Compound, Symmetry, Functional, Result
ZrN, "P-6m2, #187", PET-OMat-S (machine-learned potential), unit cell volume (Z = 1) 24.89 Å³; volume per atom 12.44 Å³
Au4Mg3In5, "P-43m, #215", PET-OMat-S (machine-learned potential), cell volume V 282.3 Å³; number of atoms in the cell 12; volume per atom 23.52 Å³
TlSrLaCuO5, P4mm, r²SCAN+U, unit cell volume 126.4 Å³; number of formula units Z 1; volume per atom 14.04 Å³
In2GaTe3, "Immm, #71", LDA, conventional cell volume 327.1 Å³; number of formula units Z 2; volume per atom 27.26 Å³
ZrS2, P42/nmc, PBE, volume of the unit cell 124.9 Å³; number of atoms in the cell 6
Hg4ZnTe5, "I-4m2, #119", MACE-MPA-0+D3(BJ) (machine-learned potential), unit-cell volume 678.2 Å³; number of formula units Z 2
Li2Pd2O3, "P-1, #2", r2SCAN, cell volume 161.7 Å³; number of atoms in the cell 14; volume per atom 11.55 Å³
Sr2Mg3AgAs4, "P3m1, #156", r2SCAN, unit cell volume 247.3 Å³; number of formula units Z 1; volume per atom 24.73 Å³